{"formula": "Na3Sr3GaP4", "sg": "P63mc", "xc": "r²SCAN+rVV10", "volume of the unit cell [Å³]": 555.1, "number of formula units Z": 2, "volume per atom [Å³]": 25.23}
{"formula": "Ga2SeS", "sg": "P-3m1", "xc": "rev-vdW-DF2", "unit cell volume [Å³]": 188.0, "number of formula units Z": 2}
{"formula": "Zr2TiO", "sg": "C2/c", "xc": "r²SCAN+D3(BJ)-ATM", "unit cell volume (16 atoms) [Å³]": 262.5}
{"formula": "In2AsTe4", "sg": "R-3m", "xc": "rVV10", "unit cell volume (hexagonal axes) [Å³]": 663.2, "number of atoms in the cell": 21}
{"formula": "BeMgSi2As4", "sg": "I-4", "xc": "LDA", "unit cell volume (16 atoms) [Å³]": 328.9}
{"formula": "intermetallic Fe2CoNi", "sg": "Cmmm", "xc": "MACE-MPA-0 (machine-learned potential)", "unit cell volume [Å³]": 91.66, "number of formula units Z": 2}
{"formula": "InAlN2 (indium aluminum nitride)", "sg": "Pca21", "xc": "r2SCAN", "conventional cell volume [Å³]": 202.7, "number of formula units Z": 4}
{"formula": "SiGe", "sg": "I212121", "xc": "PET-OMat-S (machine-learned potential)", "volume of the unit cell [Å³]": 351.1, "number of atoms in the cell": 16}
{"formula": "Sc2GaN3 (scandium gallium nitride)", "sg": "I4/mmm", "xc": "rev-vdW-DF2", "unit-cell volume [Å³]": 131.2, "number of formula units Z": 2, "volume per atom [Å³]": 10.94}
{"formula": "In2FeMnCu2O8", "sg": "P21/m", "xc": "r²SCAN+U", "unit cell volume [Å³]": 326.5, "number of formula units Z": 2}
{"formula": "RhLaSiP", "sg": "P4/nmm", "xc": "PBEsol", "cell volume V (Z = 2) [Å³]": 154.8}
{"formula": "Ag5Cu3P4O16", "sg": "C2/c", "xc": "r²SCAN+U", "cell volume V [Å³]": 1375, "number of atoms in the cell": 112, "volume per atom [Å³]": 12.28}
{"formula": "intermetallic La2MgIn", "sg": "P4/mmm", "xc": "r2SCAN", "conventional cell volume [Å³]": 124.9, "number of formula units Z": 1}
{"formula": "europium (Eu)", "sg": "P63/mmc", "xc": "PBEsol", "volume of the unit cell [Å³]": 76.21, "number of atoms in the cell": 2}
{"formula": "BiIr4S8 (bismuth iridium sulfide)", "sg": "C2/m", "xc": "r2SCAN", "unit cell volume [Å³]": 474.2, "number of formula units Z": 2, "volume per atom [Å³]": 18.24}
{"formula": "A15 Nb3Pb", "sg": "Pm-3n", "xc": "HSE06", "conventional cell volume [Å³]": 150.9, "number of atoms in the cell": 8}